r²SCAN+U, at the ground state's structure gives BaGa2Se4 [Cccm, orthorhombic] an estimated depth of Ce³⁺'s 5d level below the conduction band of 0.40 eV. PBEsol, at the ground state's structure predicts that Gd(OH)2Cl [P21/m] has an estimated depth of Ce³⁺'s 5d level below the conduction band of 0.47 eV. r²SCAN+U, at the ground state's structure predicts that Cs2NaGdHF5 [P3m1] has an estimated depth of Ce³⁺'s 5d level below the conduction band of 1.14 eV. r²SCAN+U, at the ground state's structure predicts that AlN4PSr2 [I-4, tetragonal] has an estimated depth of Ce³⁺'s 5d level below the conduction band of 1.48 eV.